Formula & Space group & Case & measured & Functional & Electron effective mass [electron masses] \\
\hline
Zn$_{2}$HgSSe$_{2}$ & I-4m2, tetragonal & - & - & DFT-PBEsol & 0.05 \\
AlInO$_{3}$ & R3m, rhombohedral & - & - & DFT-PBEsol & 0.26 \\
cubic ZnS & - & 3 GPa & ZnS (zincblende, F-43m) at ambient pressure: electron mass = 0.34 m_e (average mass at zone centre) & AM05 & 0.18 \\
Ca2ZnN2 & I4/mmm & - & - & DFT-PBEsol & 1.19 \\
InGaS3 & R3m & - & - & r²SCAN+rVV10 & 0.22 \\
rock salt BaS & Fm-3m, cubic & ε$_{biax}$ = +1.5% in the (111) plane, all other strains zero & - & GLLB-SC & 0.48 \\
In$_{3}$Cu$_{3}$Se$_{4}$Br$_{4}$ & P-4, tetragonal & - & - & r²SCAN+rVV10 & 0.16 \\
ZnSiN$_{2}$ & R-3m, rhombohedral & - & - & DFT-PBEsol & 0.43 \\
Sn$_{3}$ZnCuP$_{5}$ & P1, triclinic & - & - & r²SCAN+rVV10 & 0.07 \\
Pt$_{2}$PdRb$_{2}$Te$_{4}$ & Fmmm, orthorhombic & - & - & r²SCAN+rVV10 & 0.52 \\
BN & F-43m & - & - & PW91 & 0.39 \\
Li2CN2 & I4/mmm & - & - & PW91 & 0.76 \\